[HSE] NpSr3O6 (space group R-3): computed electronic band gap = 4.41 eV
[HISS] Zr3Te (space group Pm-3m), constrained to the Ti3Te lattice: computed electronic band gap = 0.00 eV